We ran r2SCAN on LuNiAs (F-43m) and found that its unit-cell volume is 211.4 Å³ and its number of atoms in the cell is 12.

When In4NP2As (R3m) is calculated with r2SCAN, the unit-cell volume (hexagonal axes) is 569.2 Å³, the number of atoms in the cell is 24 and the volume per atom is 23.72 Å³.

When Sr2Ta2O7 (Cmcm) is calculated with r2SCAN, the unit-cell volume (Z = 4) is 616.9 Å³.

We ran r2SCAN+rVV10 on BaLaCuTeSe2 (Cmcm) and found that its unit-cell volume (Z = 4) is 728.2 Å³.